Calculated properties

compound; space group; method; remark; result
Cd5HgSe4Te2; P3m1, No. 156; r2SCAN+rVV10; -; "unit cell volume 367.7 Å³; number of atoms in the cell 12; volume per atom 30.64 Å³"
Ag2HgGeS2Te2; Fmm2, No. 42; PBEsol; -; "conventional cell volume 854.1 Å³; number of formula units Z 4"
SrCdTl; C2/m; r²SCAN; -; "conventional cell volume 358.0 Å³; number of formula units Z 4"
cubic potassium hexabromostannate; Fm-3m, No. 225; r²SCAN; -; volume of the conventional unit cell (Z = 4) 1204 Å³
GaInAl2N4; P4/mmm, No. 123; PBEsol; -; "cell volume 78.85 Å³; number of formula units Z 1"
Pd3Pt; I4/mmm, No. 139; r2SCAN+SOC; -; "unit-cell volume 119.8 Å³; number of formula units Z 2"
Ti4InC2O; P-6m2, No. 187; r²SCAN; -; unit cell volume (8 atoms) 99.34 Å³
Ca3Pd6PtB2; R-3m, No. 166; r²SCAN; -; volume of the unit cell (hexagonal axes, Z = 3) 594.0 Å³
TiCoSi; Pnma; LDA; -; "unit-cell volume (12 atoms) 148.4 Å³; volume per atom 12.37 Å³"
HfTeSe; P3m1; rev-vdW-DF2; -; "volume of the conventional unit cell 82.19 Å³; number of atoms in the cell 3"
Mg2Co5SiB2; P4/mbm, No. 127; r²SCAN; -; "unit cell volume 203.2 Å³; number of atoms in the cell 20; volume per atom 10.16 Å³"
Cd2YBiO6; R3, No. 146; PBEsol; -; "unit cell volume (hexagonal axes, Z = 3) 414.1 Å³; volume per atom 13.80 Å³"
FeCo3; Pm-3m, No. 221; r²SCAN; -; cell volume (4 atoms) 44.19 Å³
Hf2Te3; P63/mmc; r2SCAN+rVV10; -; "unit-cell volume 289.1 Å³; number of atoms in the cell 10"
magnesium boron nitride; P4/mmm, No. 123; PBEsol; -; "unit-cell volume 74.51 Å³; number of atoms in the cell 7"
Pb3SiO8; Immm, No. 71; r²SCAN; -; "unit-cell volume (Z = 2) 298.3 Å³; volume per atom 12.43 Å³"
Co9S4; I4/m, No. 87; r²SCAN; -; "cell volume V 335.1 Å³; number of formula units Z 2"
La4AuIn3; P4/mmm, No. 123; r²SCAN; -; "volume of the unit cell 239.0 Å³; number of formula units Z 1"
Pd5Sn; Cmmm; LAK; -; "unit cell volume 203.3 Å³; number of formula units Z 2"
Fe3Co; Cmmm, No. 65; PBE; -; conventional cell volume (Z = 2) 92.01 Å³
Zn5SSe2Te2; Cm, No. 8; PBE; -; "cell volume 501.8 Å³; number of formula units Z 2"
ordered AlSe0.5S0.5; P-6m2, No. 187; PBE+D3(BJ); -; "unit cell volume 183.0 Å³; number of atoms in the cell 8; volume per atom 22.88 Å³"
germanium monoxide; Cmce, No. 64; rVV10; -; "unit cell volume (Z = 8) 249.8 Å³; volume per atom 15.61 Å³"
RbAu3Se2; P-3m1, No. 164; PET-OMAD-S (machine-learned potential); -; "volume of the unit cell 167.6 Å³; number of atoms in the cell 6"
AgH4MoNS4; I-4, No. 82; r2SCAN+D3(BJ); -; "unit cell volume 358.2 Å³; number of formula units Z 2"
BaH2CdO2Cl2; P3m1; r²SCAN; -; volume of the unit cell (Z = 1) 144.0 Å³
Y2Pt4In3; P-3m1, No. 164; SevenNet-l3i5 (machine-learned potential); doubtful: it relaxed to a cell whose proportions differ from the given one's by over 8%; "unit cell volume 183.9 Å³; number of atoms in the cell 9; volume per atom 20.43 Å³"
triclinic CaGe2O5; -; LDA; -; "unit-cell volume 177.3 Å³; number of atoms in the cell 16; volume per atom 11.08 Å³"
YPaW2N6; Imm2, No. 44; r²SCAN; -; "volume of the conventional unit cell 239.2 Å³; number of atoms in the cell 20"
low-temperature germanium disulfide; Fdd2, No. 43; PET-OMat (a learned potential that was trained on PBE), at its own relaxed structure and not DFT's; -; "cell volume V 2121 Å³; number of atoms in the cell 72; volume per atom 29.46 Å³"
Y6Rh2Al5ZnGe4; Amm2, No. 38; r²SCAN; -; cell volume (36 atoms) 707.5 Å³
Cs2CaH4; I4/mmm, No. 139; TPSS; -; unit cell volume (14 atoms) 326.5 Å³